{"formula": "Zn3BeS4", "sg": "R3m, rhombohedral", "xc": "r2SCAN+rVV10", "flatness of the equilibrium shape": 1, "mean surface energy of the equilibrium shape [J/m²]": 0.66}
{"formula": "WMo2PtN", "sg": "P4/mmm, tetragonal", "xc": "r²SCAN", "nearest neighbours (Mo–N) [Å]": 2.04, "nearest neighbours (W–N) [Å]": 2.04, "nearest neighbours (Mo–Pt) [Å]": 2.89}